DFT results

Formula, Space group, Functional, Result
PtSbAs, P213, r2SCAN, unit-cell volume (12 atoms) 245.4 Å³
Ti3Ta2NbC6, P2/m, PBEsol, unit cell volume 125.4 Å³; number of formula units Z 1; volume per atom 10.45 Å³
Ni2Ga, P63/mmc, PBE, conventional cell volume 71.56 Å³; number of atoms in the cell 6
AuSi2P3, P3m1, HSEsol, volume of the conventional unit cell (Z = 1) 110.4 Å³; volume per atom 18.40 Å³